Calculated properties

Formula & Symmetry & Case & Method & Remark & Work function [eV] \\
\hline
Mg2SrY & P4/mmm & (110)-oriented surface, 13.9 Å thin film & optB88-vdW & - & 2.30 \\
Cu7Pd2 & P-31m & (11-20)-oriented surface, 4.5 Å thin film & HISS & doubtful & 4.54 \\
Fe7Mn2 & P-3m1 & (02-23)-oriented surface & r²SCAN & - & 3.72 \\
BaCo5P3 & Cmcm & (130)-oriented surface & r²SCAN & - & 3.38 \\
zinc-blende cobalt mononitride & - & (331)-oriented surface, outermost layer N, subsurface Co & r²SCAN & - & 5.27 \\
La2Pd4InGa & P-3m1 & (0001) surface, ending in La over Pd and Ga & r²SCAN & - & 2.52 \\
Ba6InMg2 & Fmmm & (100)-oriented surface, 9.1 Å thin film & PBEsol & - & 2.55 \\
LiPtZn3 & Cmcm & (010)-oriented surface & r²SCAN & - & 3.88 \\
Co2Y6Zn & Immm & (101)-oriented surface, outermost layer Zn, subsurface YCo & r²SCAN & - & 3.52 \\
Gd2Au2Sn & P4/mbm & (110) surface, ending in half a plane of Sn over Gd & r²SCAN & - & 3.81 \\
Al8GdMn4 & I4/mmm & (101)-oriented surface, outermost layer half a plane of Al, subsurface GdMn2Al2 & r²SCAN & - & 4.01 \\
V2Pd5 & C2/c & (001) surface, 3.5 Å film & PBEsol & - & 4.19 \\